Calculated properties

CoO₂ (Pnma, no. 62) by r2SCAN+U => unit cell volume (24 atoms) 229.7 Å³, volume per atom 9.570 Å³